Computed values

| Compound | Symmetry | Method | Result |
|---|---|---|---|
| tetragonal RhCr$_5$ | P4/mmm, #123 | SevenNet-0 (machine-learned potential) | volume of the unit cell (Z = 1) 74.54 Å³ |
| trigonal Zn$_3$HgS$_4$ | P3m1, #156 | Stillinger-Weber (force field) | volume of the unit cell 336.9 Å³; number of formula units Z 2 |
| Mg2Co3O5 | Imm2 | r2SCAN | unit cell volume (Z = 2) 230.9 Å³; volume per atom 11.55 Å³ |
| orthorhombic Ga$_2$BaTe$_4$ | Cccm, #66 | PBEsol | unit cell volume (Z = 4) 948.9 Å³; volume per atom 33.89 Å³ |
| orthorhombic Ta$_4$Si | Cmmm, #65 | r2SCAN | conventional cell volume 509.7 Å³; number of formula units Z 6; volume per atom 16.99 Å³ |
| Zr8AgAuGa2 | P422 | MACE-MPA-0 (machine-learned potential) | conventional cell volume 253.1 Å³; number of atoms in the cell 12 |
| stannite SnAg$_2$ZnTe$_4$ | - | PBEsol | unit cell volume (Z = 2) 499.1 Å³; volume per atom 31.20 Å³ |
| orthorhombic ZnSn$_3$O$_4$ | Amm2, #38 | HSE06+D3 | volume of the conventional unit cell 558.6 Å³; number of atoms in the cell 32; volume per atom 17.46 Å³ |